Calculated properties

Calculations on CaCo3Ti4O12 [Im-3] with r2SCAN+U yield a unit cell volume (40 atoms) of 413.2 Å³.